Calculated properties

At the HSE06 level, monoclinic ZnFeSnF₆ (C2) shows a computed least direct gap of 3.52 eV and a computed band gap with spin-orbit coupling of 3.36 eV.

At the r²SCAN level, triclinic Sr₄HfN₄ (P1̄) shows a shear modulus of 34 GPa and a Young's modulus of 90 GPa.

At the r²SCAN level, Ti8ON4 (P-4m2) shows a highest phonon energy of 82 meV.

According to r²SCAN, cubic ScAgAuGa (F4̄3m) has a computed band gap with spin-orbit coupling of 0.00 eV.

According to r²SCAN+rVV10, TiAl₃(101) (I4/mmm)/MgI₂(0001) (P3̄m1) (remark: this method failed a lab check: work of separation) has a work of separation of 0.23 J/m².

According to r²SCAN+rVV10, MgCd2Br6 (C2/m) has an energy above hull of 5 meV/atom, a cohesive energy of 2.75 eV/atom and a density of 4.78 g/cm³.

According to r²SCAN shifted to the HSE06 gap, monoclinic BaCu₂F₈ (C2) has a refractive index at 589 nm (along b) of 1.59, a refractive index at 589 nm (at 12° from c) of 1.72 and a refractive index at 589 nm (at 22° from a) of 1.83.

At the r²SCAN and r²SCAN+rVV10 level, Y3Au3Bi4 (I-43d) shows a highest polar longitudinal frequency of 151 cm-1.

At the r²SCAN level, VFeRh4Zn2 (P4/mmm) shows a site moments (V) of 0.16 μB, a site moments (Fe) of 3.46 μB and a site moments (Rh) of 0.40 μB.

According to r²SCAN+rVV10 and r²SCAN, orthorhombic Na₂AgSb (Cmcm) has a mean longitudinal polar phonon of 19 meV.

According to HSE06, triclinic Li₂Cr₂(HPO₄)₃(PO₄) (P1) has a sizes of the largest moments within atomic spheres (Cr) of 2.28 μB.

At the r²SCAN level, Ca3AgZn8 (R3m) shows a reflectance (450 nm) of 70 %, a reflectance (550 nm) of 68 %, a reflectance (633 nm) of 71 % and a reflectance (650 nm) of 72 %.

At the r²SCAN level, monoclinic Ag₆Au₃In₂ (C2/m) shows an elastic constant (C44) of 35.3 GPa, an elastic constant (C55) of 21.4 GPa, an elastic constant (C66) of 39.5 GPa, an elastic constant (C15) of -14.2 GPa, an elastic constant (C25) of 2.3 GPa and an elastic constant (C35) of 13.0 GPa.

According to r²SCAN, V3Al2C (P4132) has a reflectance (450 nm) of 49 %, a reflectance (550 nm) of 48 %, a reflectance (633 nm) of 51 % and a reflectance (650 nm) of 51 %.

At the r²SCAN+rVV10 level, W(111) (Pm3̄n)/GaS(0001) (P6₃/mmc) (remark: this method failed a lab check: work of separation) shows a work of separation of 1.50 J/m².

At the r²SCAN level, cubic ordered Ba₀.₂₅Sr₀.₇₅Au (Im3̄m) shows an interband ε2 (3 eV) of 5.0 and an interband ε2 (5 eV) of 5.5.

According to LAK, Rh3Ni4 (C2/m) (remark: doubtful: it includes the strain energy of another functional's geometry) has a formation energy of 0.14 eV per atom.

According to r²SCAN, tetragonal MgMnCu₄Al₂ (P4/mmm) (lattice fixed to that of MgMnCu₄Zn₂) has a magnetic moment of 0.00 μB per atom.

At the r²SCAN shifted to the HSE06 gap + SOC level, orthorhombic Bi₃GaTe₆ (Cmc2₁) shows a refractive index at 589 nm (along a) of 3.41, a refractive index at 589 nm (along b) of 3.59 and a refractive index at 589 nm (along c) of 3.60.

At the r²SCAN level, monoclinic Ba₂Bi₂Si₄O₁₃ (C2/c) shows a mean on site force constant (Ba) of 93 N/m, a mean on site force constant (Bi) of 212 N/m, a mean on site force constant (Si) of 723 N/m and a mean on site force constant (O) of 285 N/m.

According to r²SCAN, Sr2CuMnO3S (P4/nmm) has an interband ε2 (0.5 eV) of 5.0, an interband ε2 (0.75 eV) of 2.6, an interband ε2 (1 eV) of 3.3, an interband ε2 (1.25 eV) of 1.7, an interband ε2 (1.5 eV) of 1.3 and an interband ε2 (2 eV) of 0.77.

At the r²SCAN level, hexagonal Y₃MgAlS₇ (P6₃) shows a refractive indices for light polarised (across c) of 2.463 and a refractive indices for light polarised (along c) of 2.460.

According to PBEsol+DMFT, monoclinic SrMoWS₆ (C2/m) has a largest lasting moment of a d shell in the paramagnet of 0.000 μB and a largest instantaneous moment of a d shell of 1.716 μB.

Experimentally, Ba2P2O7 (phase not stated) has a density of 3.9 g/cm³ (listed as specific gravity). At the r²SCAN level, triclinic Ba₂P₂O₇ (P1) shows a shear modulus of 27.9 GPa, a Young's modulus of 72.6 GPa, a Poisson ratio of 0.30, a density of 4.44 g/cm³, a hydrostatic bulk modulus of 57.6 GPa and a universal anisotropy index of 1.3.

According to r²SCAN, MnFe4SiB2 (I4/mcm) has a highest phonon frequency of 605 cm-1, a mean phonon frequency of 323 cm-1, a Debye temperature of the mean phonon frequency of 620 K, a widest phonon gap of 66 cm-1, a zero point energy of 60.1 meV/atom and an isochoric specific heat at 298 K of 0.490 J/(g K).

According to r²SCAN+rVV10, rhombohedral TlCmS₂ (R3̄m) has an electron mass (in the ab plane) of 0.80 m_e and an electron mass (along c) of 1.6 m_e.

At the HSE06 + SOC level, negative charge carriers (e⁻) in trigonal AgZnRhF₆ (P3̄1c) (remark: The electrons are so heavy that they may hop rather than move in bands, which the calculation assumes) shows a highest power factor over relaxation time (300 K) of 15 ×10¹⁰ W/(m K² s), a highest power factor over relaxation time (600 K) of 18 ×10¹⁰ W/(m K² s) and a highest power factor over relaxation time (900 K) of 17 ×10¹⁰ W/(m K² s).

At the r²SCAN with HSE06 band edges level, interstitial Ag in orthorhombic AgZnPS₄ (Pna2₁) shows a transition level above valence band (-1/-3) of 3.31 eV and a transition level below conduction band (-1/-3) of 0.09 eV.

According to r²SCAN, the (101̄2) trigonal Zr₅N₄ surface (P3̄m1) has a work function of 2.83 eV.

At the r²SCAN level, TaCo2Zn (Fm-3m) shows an interband ε2 (0.5 eV) of 18, an interband ε2 (0.75 eV) of 16, an interband ε2 (1 eV) of 15, an interband ε2 (1.25 eV) of 18, an interband ε2 (1.5 eV) of 19 and an interband ε2 (2 eV) of 22.

According to r²SCAN+rVV10, triclinic CsGeTaS₅ (P1̄) has an electrons per atom (filled shells, Cs 5p) of 6.0, a band centre from the valence band top (filled shells, Cs 5p) of -7.18 eV, an electrons per atom (filled shells, Ge 4s) of 1.2, a band centre from the valence band top (filled shells, Ge 4s) of -9.58 eV, an electrons per atom (filled shells, Ge 4p) of 2.2 and an electrons per atom (filled shells, Ta 5d) of 3.5.

According to r²SCAN+rVV10 shifted to the HSE06 gap, Cs3NaSe2 (Ibam) has an onset of direct absorption at 1 per μm of 3.04 eV, a computed onset above band gap of 0.26 eV, an onset of direct absorption at 10 per μm of 3.73 eV, a direct absorption at 589 nm of 0.00 per μm and an efficiency of an ideal solar cell 0.5 μm thick by direct absorption of 3.8 %.